First-principles data

SCAN+rVV10 run on monoclinic Sn3PbO8 (#6), +2% biaxial strain in (001), no Poisson relaxation finished: median optical excitation energy = 6.461 eV
DFT-r2SCAN run on tetragonal La2LuAlO6 (#87) finished: median optical excitation energy = 8.781 eV
mBJ run on orthorhombic CuHg2AlTe4 (#31) finished: median optical excitation energy = 3.783 eV
r²SCAN0 run on Bi4Ti3O12 (I4/mmm), at 2.5 GPa (remark: doubtful: the result may have an error that comes from the set-up or the analysis) finished: median optical excitation energy = 8.543 eV
mBJ run on rhombohedral Cd3HgS4 (#160) finished: median optical excitation energy = 6.851 eV
HSE06+BSE run on monoclinic InTaP2O8 (#12) finished: median optical excitation energy = 6.307 eV
r²SCAN+D3(BJ) run on tetragonal SiS2 (silicon disulfide) (#140) finished: median optical excitation energy = 7.681 eV
DFT-HSE06 run on triclinic Al2SSeTe (#1) finished: median optical excitation energy = 6.453 eV
HSE06+BSE run on cubic TlHgF3 (#221) finished: median optical excitation energy = 6.973 eV
DFT-r2SCAN run on orthorhombic Ca2Ga2O5 (#46), +2.4% [010] uniaxial strain, lateral dimensions fixed finished: median optical excitation energy = 9.415 eV, energy relative to the unstrained structure = 4.957 meV per atom, uniaxial stress (tension positive) = 5.694 GPa
DFT-r2SCAN run on Zr3TiO8 (Pm) finished: median optical excitation energy = 7.742 eV
r²SCAN0 run on orthorhombic Sc2SiGeO7 (#74) finished: median optical excitation energy = 12.23 eV
rev-vdW-DF2 run on 4H-tin disulfide, +2% [11-20] uniaxial strain, lateral dimensions fixed finished: median optical excitation energy = 4.757 eV, energy relative to the unstrained structure = 3.135 meV per atom, uniaxial stress (tension positive) = 2.243 GPa
v2-sregTM run on Al4CO4 (Cmc21), +1% uniaxial strain along [100], other dimensions held finished: median optical excitation energy = 9.026 eV
MS1 run on rhombohedral SbN9 (#148) finished: median optical excitation energy = 5.942 eV
LAK run on rhombohedral CaSnGeP2 (#160) finished: median optical excitation energy = 2.863 eV
DFT-r2SCAN run on rhombohedral Ga6N5P (#146) finished: median optical excitation energy = 6.878 eV
DFT-PBEsol run on LiSbS2 (Pnma), at 3 GPa finished: median optical excitation energy = 3.906 eV
rev-vdW-DF2 run on monoclinic HSbSe2 (#12) finished: median optical excitation energy = 3.152 eV, directional harmonic mean hole mass ⟨1/m_h*⟩⁻¹ = 0.712 m_e
r²SCAN+rVV10 run on trigonal Hf2SnS5Se (#156) finished: median optical excitation energy = 5.199 eV
DFT-r2SCAN run on monoclinic Cu2HfSSe2 (#12) finished: median optical excitation energy = 4.145 eV
DFT-PBEsol run on rhombohedral Mg4HgSe5 (#166), using the Mg4HgS5 cell parameters finished: median optical excitation energy = 5.212 eV